Computed values

tetragonal SrOsSi [P4/nmm] / r2SCAN+rVV10 / unit-cell volume (Z = 2): 138.7 Å³
tetragonal Cd3BeTe4 [I-42m] / r2SCAN+rVV10 / volume of the unit cell (Z = 2): 496.8 Å³ / volume per atom: 31.05 Å³
Cd3ZnO4 [C2/m] / PBE / conventional cell volume: 202.9 Å³ / number of formula units Z: 2 / volume per atom: 12.68 Å³
tetragonal Ir3Pt2Be3 [P4/mmm] / r²SCAN / volume of the conventional unit cell (8 atoms): 95.12 Å³
Ca3RuO6 [C2/m] / r²SCAN / unit-cell volume: 259.2 Å³ / number of atoms in the cell: 20
monoclinic Y2NiSiO6 [P21] / r2SCAN+U / unit cell volume (20 atoms): 244.6 Å³
orthorhombic Ba4Pt3Si [Amm2] / r²SCAN / volume of the conventional unit cell: 499.5 Å³ / number of formula units Z: 2
trigonal Rb3Cu2MgBr9 [P-3m1] / r2SCAN+rVV10 / unit cell volume: 417.0 Å³ / number of formula units Z: 1
trigonal NaLi2In4Rh5F30 [P-3] / r²SCAN / unit cell volume: 527.5 Å³ / number of atoms in the cell: 42
ReNBr [P-6m2] / rVV10 / unit cell volume: 89.14 Å³ / number of atoms in the cell: 6
hexagonal manganese silicon nitride [P63/mmc] / SevenNet-l3i5 (machine-learned potential) (remark: not the ground state; doubtful: it relaxed to a cell whose proportions differ from the given one's by over 8%) / unit cell volume (Z = 2): 88.96 Å³ / volume per atom: 11.12 Å³
marcasite chromium diantimonide / HSE06 / unit cell volume: 141.2 Å³ / number of atoms in the cell: 6
low-temperature Ni3Sn2 / PBEsol / volume of the conventional unit cell: 293.2 Å³ / number of formula units Z: 4
Ba4Zn2N2AsP [Pm] / PBEsol / cell volume: 248.2 Å³ / number of atoms in the cell: 10 / volume per atom: 24.82 Å³
monoclinic Rb2TlCdBr6 [P21/c] / r2SCAN+rVV10 / volume of the unit cell (Z = 2): 675.2 Å³
B2 MoW [Pm-3m] / EAM (force field) / unit cell volume (2 atoms): 31.80 Å³